With r²SCAN, we obtain for the (10-10) surface of Ca3Ga3SbSi2O14 in P321 (ending in O over Ca, from the bulk band edges) a valence band maximum below the vacuum level of 8.10 eV.
Experiment gives the (100) surface of Si (Fd-3m) a surface ionisation energy of 5.3 eV (diamond, single crystal, (100) face, clean 2x1 reconstructed surface). With r²SCAN, we obtain for the (100) surface of silicon (Si) a valence band maximum below the vacuum level of 5.12 eV.
Calculations on a two-dimensional crystal of BrDyS in Pmmn (thickness 1 layer) with r2SCAN+D3(BJ) yield a valence band maximum below the vacuum level of 6.71 eV.
With r²SCAN, we obtain for the (001) surface of KNaSe$_2$Zn in C2/c (10.8-Å-thick slab) a valence band maximum below the vacuum level of 4.77 eV.
Calculations on the (110) surface of As$_4$CdGe$_2$Mg in I-4 (top layer As, then MgGe, from the bulk band edges) with r2SCAN+rVV10 yield a valence band maximum below the vacuum level of 5.09 eV.
With r2SCAN+rVV10, we obtain for the (101) surface of C$_5$H$_{10}$N$_7$NaO$_2$ in P-1 (top layer H$_2$O, then N, from the bulk band edges) a valence band maximum below the vacuum level of 7.15 eV.
With HSE06, we obtain for a (11-20)-oriented slab of In$_4$NP$_3$ (around 10 Å in thickness) a valence band maximum below the vacuum level of 5.58 eV.
With HSE06, we obtain for the (100) surface of CoFeO$_5$P in Pnma (top layer O, then Fe, from the bulk band edges) a valence band maximum below the vacuum level of 8.78 eV.
Calculations on the (100) surface of calcium nitride fluoride (Ca$_2$NF) in Fd-3m (top layer Ca, then NF, from the bulk band edges) with r²SCAN yield a valence band maximum below the vacuum level of 2.99 eV.
With r2SCAN+rVV10, we obtain for the (010) surface of BaCu$_2$S$_3$SeSn in P1 (top layer a half-occupied layer of Ba, then S, from the bulk band edges) a valence band maximum below the vacuum level of 3.55 eV.
With r²SCAN, we obtain for the (100) surface of monoclinic cobalt diarsenide (top layer As, then Co, from the bulk band edges) a valence band maximum below the vacuum level of 5.24 eV.
With HSE06, we obtain for the (010) surface of Cs$_2$In$_2$O$_{16}$Te$_6$ in P-1 (top layer Te, then O, from the bulk band edges) a valence band maximum below the vacuum level of 6.44 eV.
With HSE06, we obtain for the (11-20) surface of Bi$_2$Cs$_2$HgRb$_2$ in R-3m (12.7-Å-thick slab) a valence band maximum below the vacuum level of 2.88 eV.
With TM, we obtain for Rb$_2$LiAlH$_6$(110) surface in No. 225 (11.3 Å film) a valence band maximum below the vacuum level of 4.40 eV.
Experiment gives ZnS (phase not stated) a surface ionisation energy of 7.5 eV (photothreshold). With r²SCAN, we obtain for the (11-20) surface of 8H-ZnS in P63mc a valence band maximum below the vacuum level of 6.36 eV.
Calculations on the (211) surface of Cu$_7$LaO$_{12}$ in Im-3 (top layer O, then LaCu$_3$, from the bulk band edges) with r²SCAN yield a valence band maximum below the vacuum level of 4.82 eV.